BBeGa (No. 216) by r²SCAN → volume of the unit cell (12 atoms) 123.2 Å³, volume per atom 10.27 Å³
Mn3S6Tl (No. 164) by r2SCAN+rVV10 → unit cell volume 190.2 Å³, number of formula units Z 1
LuRuGe (Pnma) by r²SCAN → cell volume (12 atoms) 213.6 Å³
monoclinic Ga2S3 by LDA → unit cell volume (Z = 4) 408.8 Å³
WMoSb2 (P-6m2) by MACE-MPA-0 (machine-learned potential) → unit cell volume 78.37 Å³, number of formula units Z 1
NbO5Ta (No. 8) by PET-OMat-S (machine-learned potential) → volume of the conventional unit cell (14 atoms) 201.6 Å³
Bi2Tl (No. 191) by GGA-PBEsol → unit-cell volume (3 atoms) 91.80 Å³
GaPSSe3 (No. 1) by GGA-PBEsol → unit cell volume 147.5 Å³, number of atoms in the cell 6
Ba2BrCl3H2 (No. 6) by r²SCAN → unit cell volume (Z = 1) 208.9 Å³, volume per atom 26.11 Å³
AsCuN2 (No. 122) by GGA-PBEsol → volume of the conventional unit cell (Z = 4) 177.8 Å³
CeCl7Li3 (No. 8) by r2SCAN+rVV10 → unit cell volume (Z = 2) 533.7 Å³
Ba2F6Pb (No. 71) by MACE-MPA-0 (machine-learned potential) → unit cell volume (Z = 2) 358.2 Å³, volume per atom 19.90 Å³
orthorhombic BeSiN2 (Pna21) by r²SCAN → unit cell volume 133.4 Å³, number of formula units Z 4, volume per atom 8.335 Å³
N2TiZr (No. 156) by LDA → cell volume V 124.5 Å³, number of atoms in the cell 12
FeRhZr2 (No. 65) by r²SCAN → volume of the conventional unit cell 136.1 Å³, number of formula units Z 2, volume per atom 17.01 Å³
O5Ta2 (No. 55) by MACE-MPA-0 (machine-learned potential) → unit cell volume (14 atoms) 243.2 Å³
ScReNi4 (F-43m) by r²SCAN → unit cell volume (Z = 4) 302.4 Å³
Al4AsP3 (P-43m) by LDA → cell volume V 164.0 Å³, number of atoms in the cell 8
GeN8Si4Zr (No. 6) by PET-OMat-S (machine-learned potential) → unit cell volume 168.4 Å³, number of atoms in the cell 14, volume per atom 12.03 Å³
Cu4NiS4 (No. 121) by r²SCAN → unit cell volume 292.9 Å³, number of formula units Z 2, volume per atom 16.27 Å³
BiGaSe3 (R3m) by r2SCAN+D3(BJ) → cell volume (hexagonal axes) 378.1 Å³, number of formula units Z 3
cubic double perovskite MnO6Sr2W by r2SCAN+U → volume of the unit cell (40 atoms) 522.4 Å³
B4HfV (No. 71) by GGA-PBE → cell volume V 108.4 Å³, number of atoms in the cell 12, volume per atom 9.037 Å³
Na2O3Pb2 (No. 199) by r²SCAN → unit cell volume (28 atoms) 484.4 Å³
In2AlP2As (P3m1) by GGA-PBEsol → volume of the conventional unit cell 147.1 Å³, number of formula units Z 1
Lu2Pt10AsP (I4/mmm) by r²SCAN → cell volume V 459.7 Å³, number of formula units Z 2
GeO8SiTi2 (No. 51) by SevenNet-0 (machine-learned potential) → unit cell volume (24 atoms) 234.6 Å³
Ge7Sn (No. 146) by LDA → volume of the conventional unit cell (hexagonal axes) 515.3 Å³, number of atoms in the cell 24, volume per atom 21.47 Å³
Br10Fe2Hf (No. 2) by r2SCAN+rVV10 → unit cell volume (26 atoms) 749.8 Å³
LuTe (No. 187) by r²SCAN → unit cell volume (2 atoms) 55.30 Å³
NaCl-type PSn by r²SCAN → unit cell volume 171.2 Å³, number of formula units Z 4
AgAuCuPd (No. 99) by EAM (force field) (remark: doubtful: it relaxed to a cell whose proportions differ from the given one's by over 8%) → cell volume V (Z = 1) 60.56 Å³